Simulation summary

| crystal | symmetry | system | theory | remark | result | observed |
|---|---|---|---|---|---|---|
| chalcopyrite CuInSe₂ | I-42d | positive charge carriers (holes) | r²SCAN + SOC | The undoped crystal's own electrons and holes change the coefficient by 10 μV/K or more up to 10¹⁹ per cm³ at 300 K, up to 10²⁰ at 600 K and up to 10²⁰ at 900 K, and the second set's often at heavier doping and lower temperature too. Those values, of which some even have their sign reversed, hang on the gap, and on giving electrons and holes the same relaxation time. r2SCAN can close a real gap | thermopower S with 1e+18 carriers/cm³ at 900 K -54 μV/K; thermopower S with 1e+19 carriers/cm³ at 900 K -15 μV/K; thermopower S with 1e+20 carriers/cm³ at 900 K 233 μV/K; thermopower S with 1e+21 carriers/cm³ at 900 K 158 μV/K | - |
| AsGeMo | C2/m | - | r2SCAN | - | maximum ρλ over the transport axes 183 ×10⁻¹⁶ Ω m² | - |
| Sm2Ni3Si5 | Ibam | - | r2SCAN | - | unscreened free-carrier plasma energy ħω_p 3.33 eV; smallest principal value of unscreened ħω_p 2.60 eV; lowest volume plasmon energy E_p 17.29 eV; solar absorptance of an opaque sample 45 %; visible transmittance T_vis at a film thickness of 10 nm 25 %; spectral width of the indefinite-permittivity range 0.00 eV | - |
| Hg₂Se₄Si | I-42m | on the lattice of Hg2SiS4 | MACE-MPA-0 (machine-learned potential) | - | bulk modulus B_0 53 GPa | - |
| MnPd6Cu5 | Cmmm | - | r2SCAN | - | Mn 3d partial density of states at the Fermi level per eV per Mn atom 0.11; Pd 4d partial density of states at the Fermi level per eV per Pd atom 0.15; Cu 3d partial density of states at the Fermi level per eV per Cu atom 0.15 | - |
| SSe₃TaV | P3m1 | - | LDA | - | net spin moment 0.01 μB/atom | - |
| Bi₃Np | Pm-3m | - | r2SCAN | - | highest magnetic moment on any atom 4.06 μB; net magnetization 0.00 T; absolute spin polarisation at the Fermi level 0.00 %; energy change from FM to the most stable non-FM ordering -20 meV per magnetic atom | - |
| SrAuAs | P63/mmc | (11-20) surface, 4.5 Å film | TM | doubtful: it includes the strain energy of another functional's geometry | surface energy γ 0.91 J m⁻² | - |
| Rh₅W₃ | Amm2 | - | r²SCAN+SOC | doubtful: it includes the strain energy of another functional's geometry | ΔE_f -0.17 eV atom⁻¹ | - |
| Cs2TeO2F4 | I4/mmm | at 3 GPa | B3PW91 | - | calculated band gap 5.61 eV | - |
| Al₂Ge₄Sr₃ | C2/m | - | r2SCAN | - | number of 3p electrons per aluminum atom in filled states 2.1; E_F-referenced center of mass of the occupied Al 3p partial DOS -4.42 eV; number of 4s electrons per germanium atom in filled states 1.5; E_F-referenced center of mass of the occupied Ge 4s partial DOS -8.63 eV; number of 4p electrons per germanium atom in filled states 3.5; E_F-referenced center of mass of the occupied Ge 4p partial DOS -2.63 eV | - |
| C₂₀H₄₆N₂O₂Zn₂ | P-1 | - | rVV10 | doubtful: the cell isn't fully relaxed | directionally averaged hole effective mass (harmonic mean) 2.659 m_0 | - |
| Ag₂F₆Y | Immm | - | r2SCAN | - | Ag local moment 0.34 μB | - |
| AgY₄Zn | P4/mmm | - | SCAN+rVV10 | - | volume 26.6 A^3/atom | - |
| GeZr | Fm-3m | - | rSCAN | - | calculated band gap 0.00 eV | GeZr (Pnma): band gap = 0 eV (metallic, no gap) |
| C13H8Cu2N3O4 | Cc | - | r²SCAN+rVV10 | - | elastic modulus c46 12.3 GPa | - |
| B₆C₃NbTh₂ | P6/mmm | - | r2SCAN | - | average atomic basin volume of thorium from Bader analysis 18.0 Å³; average atomic basin volume of niobium from Bader analysis 13.7 Å³; average atomic basin volume of boron from Bader analysis 7.4 Å³; average atomic basin volume of carbon from Bader analysis 12.8 Å³ | - |
| Y3AlS6 | Cmc21 | - | r2SCAN | signs depend on the cell's orientation | d33 (SHG) -7.01 pm/V; d31 (SHG) 4.21 pm/V; d32 (SHG) 3.99 pm/V | - |
| Au₂BaMg₂ | I4/mmm | - | HSE12s | - | stiffness matrix element C33 65.46 GPa; stiffness matrix element C44 21.11 GPa; Poisson's ratio from the Hill-averaged bulk and shear moduli 0.310; v_L (polycrystal) 3.065 km s⁻¹; transverse acoustic velocity v_T in polycrystalline form 1.609 km s⁻¹; elastic-constant Debye temperature T_D 181.4 K | - |
| ordered Hg₀.₂Zn₀.₄Cd₀.₄S₀.₂Te₀.₈ | C2 | - | optB88-vdW | doubtful: it includes the strain energy of another functional's geometry | energy relative to the composition-weighted average of HgZn₄STe₄ and HgCd₄STe₄ in their I-4 forms 0.345 meV per atom | - |
| O₅Sc₄ | I4/m | (001) slab, top layer O5Sc4, then O5Sc4 | r2SCAN | - | mean in-plane tensile surface stress 2.4 N/m | - |
| Ba (110) bonded to VB (101) (CrB structure) | - | - | r²SCAN+rVV10 | - | reversible work per unit area to separate the interface into two free surfaces 2.11 J m⁻²; work of adhesion (capped at twice the metal surface energy) 0.80 J m⁻²; contact angle θ 0 degrees; interfacial separation 2.21 Å | - |
| YAgAl | Imm2 | - | r2SCAN | - | modulus of rigidity (G) 45.2 GPa; elastic modulus (E) 114 GPa; Poisson's ratio 0.26; ρ_calc 5.76 g/cm3; bulk modulus of elasticity 80.6 GPa; A_U 0.10 | - |
| SrPtF5 | C2/c | - | r2SCAN | - | visible transmittance T_vis at a film thickness of 10 nm 98 %; spectral width of the indefinite-permittivity range 2.76 eV; ⟨ε_2^inter⟩ (800–2500 nm) 0.02 | - |
| BaNi2Al3 | Cmcm | - | r2SCAN | - | 450 nm reflectance 48 %; 550 nm reflectance 48 %; 633 nm reflectance 49 %; 650 nm reflectance 49 % | - |
| BaPd₆Si₄ | P-6m2 | substitutional indium on the silicon site (8-fold site), 1 in 12 | r2SCAN | - | D(E) averaged from about 0.4 eV below to about 0.4 eV above E_F 0.385 states/eV per atom | - |
| In₄S₉Sb₂ | P-3c1 | - | r2SCAN | without LO-TO splitting | top zone-centre optical mode 316 cm⁻¹ | - |
| Pnnm PtGe2(010) on P21/c ZrO2(11-1) | - | - | r²SCAN+rVV10 | this method failed a lab check: work of separation | work per unit area to separate the interface into two free surfaces 0.863 J m⁻² | - |
| rhombohedral DyFO | - | substitutional sulfur on the fluorine site | r²SCAN with HSE06 band edges | further charges may be stable | zero-phonon line (ZPL) for electron capture at q = 0 4.46 eV; reorganization energy for electron capture by the q = 0 defect 1.17 eV; avg. phonon energy (e⁻ capture at q = 0) 50 meV; lower-bound Huang-Rhys factor for capture of an electron by the defect with charge 0 23.4; classical barrier for nonradiative electron capture in the 0 charge state 2.31 eV; emission peak energy for radiative electron capture in charge state 0 3.29 eV | - |
| LaO₄Sb | P2₁/c | hydrogen interstitial | r²SCAN with HSE06 band edges | further charges may be stable | (−1/+1) thermodynamic transition level above the valence band edge 3.71 eV; (−1/+1) thermodynamic transition level below the conduction band edge 1.25 eV | - |
| S₃Zr | Cmcm | substitutional fluorine on the sulfur site, site 4c at 0 0.72 0.25 | HSE06 | further charges may be stable | (−1/+1) thermodynamic transition level above the valence band edge 1.64 eV; (−1/+1) thermodynamic transition level below the conduction band edge 0.19 eV | - |
| NiTaTi | Fmmm | - | r2SCAN | - | Ti 3d partial density of states at the Fermi level per eV per Ti atom 1.32; Ta 5d partial density of states at the Fermi level per eV per Ta atom 0.91; Ni 3d partial density of states at the Fermi level per eV per Ni atom 0.32 | - |